Simulation summary

Ti₄SnC₃ in No. 194; the Boltzmann equation for a metal (on r²SCAN's electron-phonon coupling, with PBEsol's spin-orbit correction); conduction-electron mean free path at room temperature calculated with r2SCAN plus any correction for spin-orbit interaction 9.8 nm; phonon contribution to the electrical resistivity at room temperature 21.64 μΩ-cm; ρ(300 K) for 8 nm × 8 nm wire (r2SCAN, SOC-corrected where applicable) 35.7 μΩ-cm; Drude momentum relaxation time of electrons at room temperature in r2SCAN, with any spin-orbit coupling correction included 18.7 fs; ratio of worst-direction to best-direction resistivity in r2SCAN, after any SOC correction 1.84; electrical resistivity due to phonon scattering at room temperature in the direction of highest conductivity (r²SCAN plus any spin-orbit coupling correction) 18.34 μΩ-cm
Sc₄TiN₄ in No. 87; phonons alone in r²SCAN, at 300 K; conduction-electron mean free path at room temperature calculated with r2SCAN plus any correction for spin-orbit interaction 7.8 nm; intrinsic (phonon-limited) resistivity ρe-ph at room temperature (r²SCAN plus SOC correction, if any) 30.54 μΩ-cm
NdCoSi₂ in No. 63; phonons alone in r²SCAN, at 300 K; conduction-electron mean free path at room temperature calculated with r2SCAN plus any correction for spin-orbit interaction 4.2 nm; phonon contribution to the electrical resistivity at room temperature 34.43 μΩ-cm
YAg₆Zn₆ in No. 71; phonons alone in r²SCAN, at 300 K; conduction-electron mean free path at room temperature calculated with r2SCAN plus any correction for spin-orbit interaction 8.5 nm; intrinsic (phonon-limited) resistivity ρe-ph at room temperature (r²SCAN plus SOC correction, if any) 18.77 μΩ-cm
LiBa₂Rh in No. 160; phonons alone in r²SCAN, at 300 K; conduction-electron mean free path at room temperature calculated with r2SCAN plus any correction for spin-orbit interaction 9.9 nm; intrinsic (phonon-limited) resistivity ρe-ph at room temperature (r²SCAN plus SOC correction, if any) 51.60 μΩ-cm